Simulation summary

[r2SCAN] Si64Se (space group P-43m): bulk modulus B = 93.5 GPa
[r2SCAN] scandium silicide Sc3Si5 (space group Fdd2): unscreened free-carrier plasma energy ħω_p = 3.22 eV, lowest of the three principal unscreened plasma energies = 2.70 eV, lowest plasmon energy ħω_pl = 17.24 eV, solar absorptance αs (opaque) = 43 %, daylight transmittance of a 10 nm film = 19 %, hyperbolic bandwidth = 0.00 eV
[r2SCAN] Y4CN (space group Imma): enthalpy of formation = -0.82 eV per atom
[HSE06] Tm(OH)2Cl (10-1) (space group P21/m), top layer Cl (out of OCl), then Tm, O (out of OCl) and H, from the bulk band edges (remark: 4f levels left out): E_vac − E_CBM = 3.23 eV
[r²SCAN+rVV10] Ca2PI (space group R-3m), for T = 300 K: wavenumber below which vibrational modes carry 50% of the heat current = 60 cm^-1, wavenumber below which vibrational modes carry 90% of the heat current = 220 cm^-1
[r2SCAN] barium zinc sulfide BaZnS2 (space group P3121): magnetic moment = 0.00 μ_B/atom
[HSEsol+SOC] MgHgBeS3 (space group Imm2), -4.5% biaxial strain in the (001) plane, other dimensions held: lowest q = 0 optical phonon frequency ν_opt (minus sign if imaginary) = 11.49 cm^-1
[r2SCAN] barium strontium tungsten oxide Ba2SrWO6 (space group I4/m), (101) facet, top layer a half-occupied layer of Sr, then O, from the bulk band edges: E_vac − E_CBM = -0.13 eV